Calculated properties

Pd₈Te (I4/mmm) | r2SCAN | unit cell volume (Z = 2): 280.3 Å³ | volume per atom: 15.57 Å³
AuRuHfMg (F4̄3m) | BEEF-vdW | unit cell volume (Z = 4): 280.8 Å³